First-principles data

1. TaCo4Ga3 (101) surface [I4/mmm], a half layer of Ga termination above Co, Ga, Co and Ta: r²SCAN work function 4.74 eV
2. SrNiIn4 (100) surface [Cmcm], SrNiIn4 termination above SrNiIn4: r²SCAN work function 3.81 eV
3. Ta3Zn3N (110) surface [Fd-3m]: r²SCAN work function 4.42 eV
4. Ti5Bi (100) surface [P21/m]: r2SCAN+rVV10 work function 3.93 eV
5. Mg3ZnAl3Ge2 (10-10) surface [P-62m], 11.7 Å film: vdW-DF-cx work function 3.83 eV
6. SrCu2Ga (11-26) surface [R-3m]: GGA-PBEsol work function 3.35 eV
7. ordered AgTe0.5Se1.5 (001) surface [Cc], Se termination above Ag2Te: r2SCAN+rVV10 work function 4.93 eV
8. HfNi2Si2 (001) surface [I4/mmm], a half layer of Hf termination above Si: r²SCAN work function 3.71 eV
9. Ta3W (114) surface [Immm]: r²SCAN work function 4.18 eV
10. NdNiGa2 (131) surface [Cmmm], Ni termination above Ga: r²SCAN work function 3.78 eV
11. Zn2SnGeAs4 (101) surface [I-4], a half layer of Zn termination above As: r²SCAN work function 4.79 eV
12. americium phosphide (110) surface [Fm-3m], 6.0 Å film: HSEsol work function 3.39 eV
13. chromium(III) oxychloride, N on the O site in a sheet, 12.5% N: GGA-PBEsol (remark: doubtful) work function 5.84 eV
14. TiV2C2, slab cut parallel to the (11-20) plane, about 7 Å thick (on the ordered crystal's own axes), with Cr for the outermost Ti: DFT-LDA work function 4.19 eV
15. L12 HoAl3 (110) surface, HoAl termination above 2 Al: r²SCAN work function 3.33 eV
16. Ni4GaAl2 (105) surface [I4/mmm], no spin: r²SCAN work function 4.66 eV
17. Sr2PdAl (11-20) surface [R3m], 8.7 Å film: r²SCAN work function 2.93 eV
18. Sr2LaPt (001) surface [P4/nmm], Sr termination above Pt: r²SCAN work function 2.50 eV
19. BiInS2 [P21/m], (101) surface: r²SCAN work function 4.92 eV
20. Ge5Se6 (131) surface [C2/m], Ge5Se6 termination above Ge5Se6: r²SCAN work function 5.00 eV
21. Mo2Cr3C2 (001) surface [C2/m], Mo termination above C: r²SCAN work function 3.63 eV
22. lanthanum diantimonide (110) surface [Cmce], LaSb (out of LaSb2) termination above Sb (out of LaSb2) and LaSb2: r2SCAN+rVV10 work function 3.79 eV
23. Sc2Mn3Al (20-1) surface [C2]: r²SCAN work function 3.04 eV
24. NiPt (001) surface [Pmma]: r²SCAN work function 4.87 eV
25. SrZn2Ge2 [I4/mmm], (101) surface, ending in Zn over Ge: r²SCAN work function 4.54 eV
26. Pd2ZrSn [Fm-3m], (100) surface, ending in half a plane of Pd over ZrSn: r²SCAN work function 4.06 eV
27. B11 TiAg [P4/nmm], (100) surface, ending in half a plane of TiAg over TiAg: r²SCAN work function 3.58 eV
28. Sc3S4 (201) surface [C2/m], S termination above Sc: r²SCAN work function 4.01 eV
29. Ta2Fe3Ge (0001) surface [P63/mmc]: r²SCAN work function 4.20 eV
30. dicobalt boride (211) surface [I4/mcm]: r²SCAN work function 4.95 eV
31. LaMgPtGe2 (001) surface [I-4m2], a half layer of Ge termination above MgPt: r²SCAN work function 4.21 eV
32. ordered TiTa0.5Nb1.5 (100) surface [P-1], 10.4 Å film: r²SCAN work function 3.93 eV